Computed values

CoIr5Ni3 (No. 157) by r2SCAN → cell volume V 115.8 Å³, number of formula units Z 1
TiV2NbO8 (No. 65) by MACE-MPA-0 (machine-learned potential) → cell volume V 266.6 Å³, number of formula units Z 2, volume per atom 11.11 Å³
Ca2YN2 (No. 160) by r2SCAN → unit-cell volume (hexagonal axes) 1199 Å³, number of atoms in the cell 60
BaPtGe2 (No. 63) by r2SCAN → cell volume 374.1 Å³, number of formula units Z 4, volume per atom 23.38 Å³
Ra2BiCmO6 (No. 12) by r2SCAN → volume of the unit cell (20 atoms) 341.2 Å³
NiIr3AlSi3 (R3) by r2SCAN → unit cell volume (hexagonal axes, 24 atoms) 311.3 Å³
VZn2Al (P4/mmm) by r2SCAN → volume of the conventional unit cell 55.56 Å³, number of formula units Z 1
NbN (No. 225) by PBE → volume of the unit cell (Z = 4) 85.78 Å³
CsZnNpS3 (No. 63) by r2SCAN+rVV10 → cell volume V 671.0 Å³, number of formula units Z 4, volume per atom 27.96 Å³
Mg3SbAs (No. 186) by HSE06+D3 → unit cell volume 252.3 Å³, number of atoms in the cell 10
HfTi2MoN4 (No. 164) by PET-OMAD-S (machine-learned potential) → cell volume V 81.15 Å³, number of formula units Z 1, volume per atom 10.14 Å³
Pt4GeSi3 (No. 6) by PET-OMat-S (machine-learned potential) → volume of the conventional unit cell 125.5 Å³, number of formula units Z 1
MnP-type NiSi (No. 62) by HISS → cell volume (8 atoms) 92.85 Å³
HfSeS (No. 160) by r2SCAN → cell volume V (hexagonal axes, Z = 3) 230.2 Å³
Pd4S (No. 114) by r2SCAN → conventional cell volume 149.0 Å³, number of formula units Z 2
γ-GaSe (R3m) by optB88-vdW → conventional cell volume (hexagonal axes, Z = 6) 311.6 Å³
Cs2CdGeCl6 (No. 225) by PBEsol → unit-cell volume (40 atoms) 1139 Å³, volume per atom 28.48 Å³
Mg3Ni7B2 (No. 166) by r2SCAN → conventional cell volume (hexagonal axes) 418.0 Å³, number of formula units Z 3, volume per atom 11.61 Å³
La2Co3CuGe4 (No. 115) by r2SCAN → unit-cell volume (10 atoms) 176.0 Å³, volume per atom 17.60 Å³
LaAgO2 (No. 166) by r2SCAN → cell volume (hexagonal axes, 12 atoms) 233.0 Å³
Al2SiS (Pna21) by r2SCAN → unit cell volume 346.4 Å³, number of atoms in the cell 16
HgMn3SeTe3 (No. 156) by PET-OMat-S (machine-learned potential) (remark: not the ground state) → unit cell volume 253.1 Å³, number of formula units Z 1
C8H6N2O2Te4 (No. 2) by HSE06+D3(BJ) → unit cell volume (Z = 1) 305.4 Å³
CsPbBr3 (No. 63) by N12 → unit cell volume (20 atoms) 788.9 Å³